Simulation summary

- amorphous Si31Se64Te5: r2SCAN with HSE06's shift (remark: a learned potential made the glass) n at 1550 nm 2.137
- SiZr3 (space group P42/n), (100) surface, terminated by Zr over Si and Zr: DFT (r2SCAN) azimuthally averaged tensile surface stress 1.5 N/m
- Ag4AlBaMg2 (space group R-3m): DFT (r2SCAN) C_abs/V of a small sphere in water (400–700 nm) 20 μm²/μm³, C_abs/V of a small sphere in water (700–1350 nm) 4.3 μm²/μm³
- gamma-Ge3N4 (space group Fd-3m), Ge on N's site: r2SCAN with HSE06 band edges luminescence band width at 300 K for capture of a hole by the defect with charge -1 0.50 eV
- MoNbS4 (space group Pm): hybrid DFT (HSE06) computed Eg (1L) 0.71 eV
- Gd2O7TaY (space group Cmcm): DFT (r2SCAN) total magnetic moment per atom 0.00 μB per atom
- niobium pentoxide (space group P21/m): r2SCAN+rVV10 E_hull 68 meV/atom, cohesive energy 6.83 eV per atom, calculated density 5.11 g/cm^3 [measured: Nb2O5 (phase not stated): cohesive energy 6.85 eV per atom (atomization enthalpy at 298 K, from measured heats, thermochemical cycle), density 4.568 g/cm³ (single crystal, specific gravity, crystals from hydrosulphate fusion)]
- IrGa2 (space group Cmcm): DFT (r2SCAN) (ρλ)_max (worst transport axis) 59.8 ×10⁻¹⁶ Ω m²
- wurtzite gallium arsenide, Se_As, in the growth regime where the defect forms most readily: r2SCAN with HSE06 band edges defect formation energy ΔHD,q (q = +1, EF = EV) -0.16 eV, defect formation energy ΔHD,q (q = 0, EF = EV) 1.18 eV, defect formation energy ΔHD,q (q = -1, EF = EV) 2.99 eV
- Ba2CaCuF14Ga2 (space group C2/c): r2SCAN+U E_hull 0.0 meV/atom, calculated density 4.85 g/cm^3
- Ca3Y (space group Cmmm), pressure: 2 GPa: TPSS computed VBM–CBM gap 0.00 eV
- LuBiS3 (space group C2/m): r2SCAN+rVV10 total magnetic moment per atom 0.00 μB per atom